First-principles data

crystal	space group	system	functional	remark	result
rhombohedral InScS$_{2}$	R3m	-3.6% biaxial strain parallel to (0001), zero out-of-plane strain	r2SCAN	-	total energy per atom referenced to zero strain 24.73 meV atom⁻¹; average in-plane stress (tensile positive) -5.046 GPa
Hf3Zr3IrBi2	P-62m	-	r2SCAN	metallic, and in good metals electrons carry most of the heat	K/μ 1.90; longitudinal speed of sound 4.18 km/s; S-wave velocity V$_{S}$ 2.33 km/s; average speed of sound 2.59 km/s; Debye temperature 274 K; minimum lattice contribution to the thermal conductivity 0.62 W/mK
tetragonal CrInSbO$_{6}$	P4$_{2}$nm	-	r²SCAN+U	without LO-TO splitting	highest-frequency Γ mode without LO–TO splitting 774 1/cm
Ca3Pd7As4	C2/m	-	r2SCAN	-	Fermi-level density of states 0.45 per eV per atom
ScTi2Se4	C2/m	-	r2SCAN	-	plasma frequency ω$_{p}$ 1.42 eV; root-mean-square Fermi velocity 2.33 ×10⁵ m/s; figure of merit ρ$_{0λ}$ 57.9 ×10⁻¹⁶ Ω m²; min. plasma freq. 0.48 eV; plasma frequency along the direction where it is highest 2.32 eV; ρλ product along the best axis 22.2 ×10⁻¹⁶ Ω m²
4H-SiC	P63mc	O on C's site next to O on C's site	HSE06	O_C–O_C(+4) may not be converged	net magnetic moment of the defect with charge +4 0 μB
tetragonal Zn$_{6}$NbZr	P4/mmm	-	r2SCAN	-	bulk modulus B$_{0}$ 120 GPa
orthorhombic silica (SiO$_{2}$)	C222$_{1}$	-	r2SCAN	-	principal EFG component V$_{zz}$ at the Si site 0.34 ×10²¹ V/m²; EFG asymmetry parameter η at the Si site 0.39